Calculated properties

At the dielectric-dependent PBE0 level, GaSb covered by Si₀.₈Ga₀.₂O₁.₆₃N₀.₁₈ (remark: a learned potential made the glass; this method failed its lab check) shows a theoretical E_g (insulator) of 7.740 eV.